Task: estimate the r²SCAN+SOC result for V_{Hf}⁰ (site 2 of 2) in Hf₄ZnGaN₂ (hafnium zinc gallium nitride) (P-6m2, hexagonal) (calculated in a cell of 32 atoms).
Answer: density of states within about 0.4 eV of the Fermi level 0.355 states/eV per atom

Task: estimate the HSE06 result for the Sr-Ni-Cu compound SrNiCu₂ (R3m, rhombohedral).
Answer: density of states within about 0.4 eV of the Fermi level 0.352 states/eV per atom

Q: What does HSEsol give for Hf₃Ta₂NbC₆ (hafnium tantalum niobium carbide) (P3m1, trigonal)?
A: The density of states within about 0.4 eV of the Fermi level is 0.201 states/eV per atom.

Q: What does vdW-DF give for S₄Se₂Sn₂Ta (C2/m, monoclinic)?
A: The density of states within about 0.4 eV of the Fermi level is 0.265 states/eV per atom.

Q: What does HSE06 give for Sn_{Al} in Sr₃TiAl₂O₉ (strontium titanium aluminum oxide) (P-3m1, trigonal) (1/6 substitution)?
A: The density of states within about 0.4 eV of the Fermi level is 0.374 states/eV per atom.

Task: estimate the HSE03 result for the Pd-In-Sn compound Pd₈InSn₂ (C2/m, monoclinic).
Answer: density of states within about 0.4 eV of the Fermi level 0.347 states/eV per atom

Task: estimate the SCAN+rVV10 result for the Ta-Nb-In compound Ta₃Nb₃In₂ (I4mm, tetragonal).
Answer: density of states within about 0.4 eV of the Fermi level 0.596 states/eV per atom

Task: estimate the SCAN+rVV10 result for the Ta-Ag-Al compound TaAg₆Al₅ (Cmmm, orthorhombic).
Answer: density of states within about 0.4 eV of the Fermi level 0.361 states/eV per atom

Q: What does PBEsol give for Mg₂In₃MnS₈ (magnesium indium manganese sulfide) (R-3m, rhombohedral) (at 1 gigapascals)?
A: The density of states within about 0.4 eV of the Fermi level is 0.178 states/eV per atom, the spin polarisation near the Fermi level is 57.04 % and the largest spin moment on one atom is 3.629 μB.

Q: What does r²SCAN+rVV10 give for Ni_{Al} in L12 titanium trialuminide (Pm-3m, cubic) (1/24 substitution)?
A: The density of states within about 0.4 eV of the Fermi level is 0.457 states/eV per atom.

Q: What does r²SCAN give for In_{Ga} in Pd₅GaP (palladium gallium phosphide) (P4/mmm, tetragonal) (1/4 substitution)?
A: The density of states within about 0.4 eV of the Fermi level is 0.181 states/eV per atom.

Task: estimate the HSE06 result for Be substituting for Si in CrB-type ScSi (Cmcm) (5% Be).
Answer: density of states within about 0.4 eV of the Fermi level 0.398 states/eV per atom

Q: What does TASK give for the Sc-Au-Zn-Al compound Sc₄Au₂ZnAl (R-3m, rhombohedral)?
A: The density of states within about 0.4 eV of the Fermi level is 0.578 states/eV per atom.

Q: What does OFR2 give for Sb_{Se} in copper selenophosphate (P-43m, cubic) (1/16 substitution)?
A: The density of states within about 0.4 eV of the Fermi level is 0.394 states/eV per atom.